Calculations on Ra4Hg [I4/m] with PBEsol yield an Allen–Dynes logarithmic average frequency of 4.6 meV, a clean-limit London penetration depth of 89 nm, a ξ0 (clean limit) of 518 nm and a λ × mean-squared phonon energy of 15 meV².

With PBEsol, we obtain for Sr₂CuGa [R3m] an Allen–Dynes logarithmic average frequency of 8.9 meV, a clean-limit London penetration depth of 76 nm, a ξ0 (clean limit) of 2840 nm and a λ × mean-squared phonon energy of 52 meV².

With PBEsol, we obtain for Li4H [Pm-3m] an Allen–Dynes logarithmic average frequency of 35.7 meV, a clean-limit London penetration depth of 66 nm, a ξ0 (clean limit) of 48 nm, a superconducting gap anisotropy on the Fermi surface of 134 % and a λ × mean-squared phonon energy of 1407 meV².

With PBEsol, we obtain for CaSn [Cmcm] an Allen–Dynes logarithmic average frequency of 11.3 meV, a clean-limit London penetration depth of 75 nm, a ξ0 (clean limit) of 2204 nm and a λ × mean-squared phonon energy of 78 meV².

Calculations on Nb₄C₃S [P3m1] with PBEsol yield an Allen–Dynes logarithmic average frequency of 26.7 meV, a clean-limit London penetration depth of 56 nm, a ξ0 (clean limit) of 71 nm, a superconducting gap anisotropy on the Fermi surface of 38 % and a λ × mean-squared phonon energy of 841 meV².

With PBEsol, we obtain for YCuPb [P6₃mc] an Allen–Dynes logarithmic average frequency of 12.3 meV and a λ × mean-squared phonon energy of 17 meV².

Calculations on Re₂AlSi₂ [I4/mmm] with PBEsol yield an Allen–Dynes logarithmic average frequency of 19.6 meV, a clean-limit London penetration depth of 54 nm, a ξ0 (clean limit) of 423 nm, a superconducting gap anisotropy on the Fermi surface of 76 % and a λ × mean-squared phonon energy of 295 meV².

With PBEsol, we obtain for LiLa₂Rh [Fm3̄m] an Allen–Dynes logarithmic average frequency of 5.6 meV, a clean-limit London penetration depth of 66 nm, a ξ0 (clean limit) of 36 nm, a superconducting gap anisotropy on the Fermi surface of 11 % and a λ × mean-squared phonon energy of 126 meV².

With PBEsol, we obtain for Ac₂Rh₃Zn [R3̄m] an Allen–Dynes logarithmic average frequency of 10.3 meV, a clean-limit London penetration depth of 60 nm, a ξ0 (clean limit) of 1572 nm and a λ × mean-squared phonon energy of 65 meV².

Calculations on Li₂IrN [Immm] with PBEsol yield an Allen–Dynes logarithmic average frequency of 15.2 meV and a λ × mean-squared phonon energy of 495 meV².

With PBEsol, we obtain for LaTcRuSi₂ [I4̄m2] an Allen–Dynes logarithmic average frequency of 16.9 meV, a clean-limit London penetration depth of 67 nm, a ξ0 (clean limit) of 535 nm and a λ × mean-squared phonon energy of 237 meV².

Calculations on ThPo [Pm3̄m] with PBEsol yield an Allen–Dynes logarithmic average frequency of 10.8 meV and a λ × mean-squared phonon energy of 15 meV².

With PBEsol, we obtain for ZrBeSi [P6₃/mmc] an Allen–Dynes logarithmic average frequency of 29.2 meV and a λ × mean-squared phonon energy of 186 meV².

Calculations on CaCuH₃ [Pm3̄m] with r²SCAN yield an Allen–Dynes logarithmic average frequency of 73.5 meV and a λ⟨ω²⟩ (r2SCAN) of 1921 meV².

With PBEsol, we obtain for ScTiN₂ [R3̄m] an Allen–Dynes logarithmic average frequency of 43.7 meV, a clean-limit London penetration depth of 40 nm, a ξ0 (clean limit) of 519 nm, a superconducting gap anisotropy on the Fermi surface of 54 % and a λ × mean-squared phonon energy of 1073 meV².

Calculations on AcThBiSb [R3m] with PBEsol yield an Allen–Dynes logarithmic average frequency of 9.6 meV and a λ × mean-squared phonon energy of 31 meV².